| Crystal | Symmetry | Functional | Result |
|---|---|---|---|
| Ti$_4$MoWSe$_2$Te$_{10}$ | Cm | r2SCAN+rVV10 | conventional cell volume 939.0 Å³; number of atoms in the cell 36 |
| TiHf2NbO8 | Cmm2 | LDA | unit-cell volume (24 atoms) 275.3 Å³; volume per atom 11.47 Å³ |
| VBr3 | P63/mcm | r2SCAN+U+rVV10 | cell volume V 226.4 Å³; number of atoms in the cell 8 |
| Co$_3$C$_2$ (cobalt carbide) | Immm | r2SCAN | volume of the conventional unit cell 96.50 Å³; number of formula units Z 2; volume per atom 9.650 Å³ |
| Bi2Th5S13 | R-3m | r2SCAN+rVV10 | unit-cell volume (hexagonal axes) 1739 Å³; number of formula units Z 3; volume per atom 28.98 Å³ |
| Li-Ca-Zn compound LiCa$_2$Zn | Fm$\bar{3}$m | r2SCAN | cell volume V 430.9 Å³; number of atoms in the cell 16 |
| In$_6$PAs$_5$ | C222 | PET-OMAD-S (machine-learned potential) | volume of the unit cell 666.3 Å³; number of formula units Z 2; volume per atom 27.76 Å³ |
| Co$_2$Al$_3$V$_5$O$_{20}$ (cobalt aluminum vanadium oxide) | Cmcm | r2SCAN | conventional cell volume (120 atoms) 1280 Å³ |